First-principles data

r²SCAN predicts that CaCu3(P2O7)2 (P21/c) has a distance to the next valence band of its spin of 0.01 eV.

r2SCAN+rVV10 gives Ca2ThNpAs4 (P2/m) a distance to the next valence band of its spin of 0.02 eV.